{"compound": "HfWSi", "space_group": "P3m1, #156", "method": "r²SCAN", "volume of the conventional unit cell (3 atoms) [Å³]": 53.31}
{"compound": "NpS2", "space_group": "P4/nmm, #129", "method": "r²SCAN", "volume of the conventional unit cell [Å³]": 124.6, "number of atoms in the cell": 6, "volume per atom [Å³]": 20.77}
{"compound": "Pd3WS3Se2", "space_group": "Cm", "method": "OFR2", "volume of the conventional unit cell (Z = 2) [Å³]": 335.9}
{"compound": "InGaAlBAs4", "space_group": "I-4, #82", "method": "r²SCAN", "volume of the conventional unit cell (16 atoms) [Å³]": 343.0}
{"compound": "NaLiWO4", "space_group": "I-4", "method": "PBE0", "volume of the conventional unit cell [Å³]": 230.0, "number of formula units Z": 2}
{"compound": "Ti2MoCo", "space_group": "P4/mmm", "method": "r²SCAN", "volume of the conventional unit cell (Z = 1) [Å³]": 58.09, "volume per atom [Å³]": 14.52}
{"compound": "B2 RuAl", "method": "r²SCAN", "volume of the conventional unit cell [Å³]": 26.54, "number of formula units Z": 1}
{"compound": "NaPF6", "space_group": "R3, #146", "method": "r²SCAN", "volume of the conventional unit cell (hexagonal axes, 48 atoms) [Å³]": 595.2, "volume per atom [Å³]": 12.40}
{"compound": "Mn5(SO3)2(SO4)(OH)4·2H2O", "space_group": "P2_1/m, #11", "method": "r2SCAN+U", "volume of the conventional unit cell (Z = 2) [Å³]": 692.5}
{"compound": "Li2Dy3O(BO3)3", "space_group": "P1, #1", "method": "r²SCAN", "volume of the conventional unit cell [Å³]": 207.5, "number of formula units Z": 1}
{"compound": "Ni3SnIn2", "space_group": "P-6m2, #187", "method": "r²SCAN", "volume of the conventional unit cell [Å³]": 102.0, "number of atoms in the cell": 6, "volume per atom [Å³]": 17.00}
{"compound": "CsAlSeS", "space_group": "Ama2", "method": "HSE06", "volume of the conventional unit cell [Å³]": 592.9, "number of atoms in the cell": 16}
{"compound": "Pb2ZnSSe2", "space_group": "P-3m1, #164", "method": "PET-OMat-S (machine-learned potential)", "volume of the conventional unit cell (Z = 1) [Å³]": 151.3}
{"compound": "Pb2HgSnS4", "space_group": "R-3m", "method": "PET-OMAD-S (machine-learned potential)", "volume of the conventional unit cell (hexagonal axes, Z = 3) [Å³]": 567.9}
{"compound": "Pb2Sn4TeSSe4", "space_group": "Cmmm", "method": "GAM", "volume of the conventional unit cell [Å³]": 761.0, "number of formula units Z": 2}
{"compound": "HfGe3O8", "space_group": "Immm, #71", "method": "GGA-PBEsol", "volume of the conventional unit cell [Å³]": 246.3, "number of atoms in the cell": 24, "volume per atom [Å³]": 10.26}